{"formula": "Cs4CaNi3F12", "sg": "No. 166", "xc": "r²SCAN+U", "ΔE_hull [meV atom⁻¹]": 0.0, "crystal density [g/cm^3]": 4.82}
{"formula": "K2CdZn2O4", "sg": "No. 12", "xc": "r²SCAN", "ΔE_hull [meV atom⁻¹]": 23, "energy of cohesion [eV/atom]": 3.36, "crystal density [g/cm^3]": 4.72}
{"formula": "pyrochlore lanthanum dititanate", "xc": "r²SCAN", "ΔE_hull [meV atom⁻¹]": 62, "energy of cohesion [eV/atom]": 6.95, "crystal density [g/cm^3]": 5.69, "lab value": "La2Ti2O7 (P21): density = 5.6 g/cm³"}
{"formula": "CoInCl6", "sg": "No. 5", "xc": "r²SCAN+U+rVV10", "ΔE_hull [meV atom⁻¹]": 58, "crystal density [g/cm^3]": 3.45}